Simulation summary

When MgAg₂GeO₄ (I4̄) is calculated with HSE06 (remark: with a line 92% as strong at 738 cm⁻¹), the frequency of the strongest infrared line in HSE06 is 467 cm⁻¹.